First-principles data

Compound  Space group  Method  Result
CaCu2As2  P4/nmm  DFT-LDA  density of electronic states g(E) within roughly 0.2 eV on either side of the Fermi level 0.264 states/eV per atom
ScPd3Ga2  #164  r²SCAN  main component Vzz of the EFG tensor at Sc -0.64 ×10²¹ V/m²; EFG asymmetry (Sc) 0.00; abs(CQ) for Sc 3.41 MHz; highest NQR transition frequency for Sc 0.731 MHz